r2SCAN gives hexagonal Cr₂InMn₃O₉ (P6₃cm) a volume of the unit cell of 316.2 Å³ and a number of formula units Z of 2.
r2SCAN gives monoclinic Nb₂NiMg₂O₈ (C2/c) a volume of the unit cell of 565.8 Å³ and a number of atoms in the cell of 52.